Calculated properties

Task: estimate the DFT (r2SCAN) result for Be2PN3 (Cmc2_1, No. 36).
Answer: total spin moment 0.00 μB/formula unit

Q: What does DFT (r2SCAN) give for Ni2RhO6 (P4_2/mnm, No. 136) (remark: the magnetic order is undecided)?
A: The total spin moment is 2.76 μB/formula unit.